Computed values

formula & symmetry & case & method & remark & result \\
\hline
C$_{14}$H$_{10}$N$_4$O$_4$ & P$\bar{1}$ & under 0.5 GPa pressure & DD-r2SCANH & - & calculated direct band gap 6.406 eV \\
MoPt$_2$Cu & P4/mmm & - & DFT (r2SCAN) & - & absorption cross section per unit volume of a small sphere in water from 400 to 700 nm 9.2 μm²/μm³; absorption cross section per unit volume of a small sphere in water from 700 to 1350 nm 3.4 μm²/μm³ \\
Mg$_2$Ni$_3$Zn & P6$_3$/mmc & - & DFT (r2SCAN) & - & number of electrons in occupied 3d states per Ni atom 9.0; occupied Ni 3d band center relative to the Fermi level -1.65 eV; number of electrons in occupied 3d states per Zn atom 10; occupied Zn 3d band center relative to the Fermi level -7.37 eV \\
InGa2AlSb4 & Amm2 & - & DFT (PBEsol) & - & shear modulus (VRH average) 26.03 GPa; Young's modulus (Voigt–Reuss–Hill average) 66.28 GPa; maximum zone-centre phonon frequency ω$_{max}$ of the modelled cell 308.7 cm^-1; mixing enthalpy with respect to Amm2 In$_3$AlSb$_4$ and Amm2 Ga$_3$AlSb$_4$ 10.89 meV/atom; Poisson's ratio from the Hill-averaged bulk and shear moduli 0.273; empirical Vickers hardness estimate 3.930 GPa \\
La$_2$RuInC & P4/mmm & - & DFT (r2SCAN) & - & interband part of Im ε(ω) at a photon energy of 3 eV 9.0; interband part of Im ε(ω) at a photon energy of 5 eV 5.2 \\
Ni$_5$O$_8$ & R$\bar{3}$m & - & r2SCAN+U & - & root-mean-square displacement of Ni along one axis at 0 K 0.035 Å; root-mean-square displacement of O along one axis at 0 K 0.049 Å \\
Cd0.8125Mg0.1875Se/GaSb on GaSb(110) & - & - & HSE06 + SOC & this method failed a lab check: barrier for electrons & conduction band offset (second layer relative to the first layer) 0.514 eV \\
SrAgAlF$_6$ & P$\bar{3}$1c & electrons in the conduction band & HSE06 + SOC & - & peak τ-scaled power factor σS²/τ at 300 K 3.1 ×10¹⁰ W/(m K² s); peak τ-scaled power factor σS²/τ at 900 K 17 ×10¹⁰ W/(m K² s) \\
ordered TiSe$_{0.5}$S$_{1.5}$ & Pm & - & r2SCAN+rVV10 & - & ω$_p$ 0.65 eV; r.m.s. Fermi speed 2.64 ×10⁵ m/s; ρλ 349 ×10⁻¹⁶ Ω m²; min. plasma freq. 0.25 eV; largest principal value of ω$_p$ 0.83 eV; resistivity–mean free path product along the best axis 249 ×10⁻¹⁶ Ω m² \\
SrSeS$_2$ (100) surface & P$\bar{4}$2$_1$m & - & r2SCAN+rVV10 & - & γ$_{surf}$ 0.54 J/m² \\
Dy(IO3)3·2H2O & P-1 & - & r2SCAN+rVV10 & 4f levels left out & energy above the hull (EAH) 0.0 meV/atom; ρ 5.16 g cm⁻³; E$_{form}$ (SOC) -1.110 eV atom⁻¹ \\
hexagonal strontium nickelate & P6$_3$/mmc & - & PBEsol+DMFT & - & largest long-lived d-shell local moment in the paramagnetic state 0.000 Bohr magnetons; maximum equal-time d-shell moment 1.176 Bohr magnetons \\